First-principles data

[HSE06] KGe3TaO9 in P-6c2: calculated minimum direct band gap = 5.75 eV
[r2SCAN+rVV10] PbBrCl3 in #11: mass density = 4.62 g/cm³, signed distance to the hull of all other phases (positive above) = 65 meV/atom, cohesive energy of the solid = 2.57 eV/atom
[r2SCAN] Ga13Cu2Li4 in #160: total magnetic moment per atom = 0.00 μB/atom
[PBE] cesium chromium trichloride (CsCrCl3) in #15: total magnetic moment per atom = 0.00 μB/atom
[r2SCAN] AgHgSe2O8 in #2: volume = 14.1 Å³ per atom
[r2SCAN, for the best-conducting or the mean polarisation] MgPtSi in Pnma (remark: above a zero of ε1 at 3.73 eV that is too damped to count): first plasmon energy Ep (best-conducting or mean polarisation) = 19.24 eV
[r2SCAN] TiNbPb2O6 in #123, under uniaxial strain of +1% in the [110] direction: electronic density of states near the Fermi level (within about 0.2 eV) = 0.239 states/eV per atom, DOS spin polarization near EF = 24.96 %, highest spin magnetic moment among all atomic sites = 0.402 μ_B
[r2SCAN] Mn2Cu4GaAl in R-3m: volume = 12.9 Å³ per atom
[r2SCAN] U5N4S in #166: enthalpy of formation = -1.53 eV/atom
[PBE] Mn3YB2 in #191: largest site-resolved magnetic moment = 1.63 μ_B, magnetization = 0.82 T, absolute spin polarisation at the Fermi level = 34 %, energy change from FM to the most stable non-FM ordering = 27 meV per magnetic atom
[WC] zincblende boron nitride, (111) plane strained biaxially by -1%: average electron effective mass = 0.38 m_e
[constrained RPA (on r2SCAN's bands without spin)] NiO in Fm-3m, bands: r2scan: cRPA Hubbard U for the frontier d bands = 6.5 eV, on-site exchange interaction J of the frontier d bands in the constrained random-phase approximation = 0.65 eV, U_cRPA/W for the frontier d states = 1.47, energy cost of moving an electron between two ions divided by the hopping broadening of its orbitals = 3.14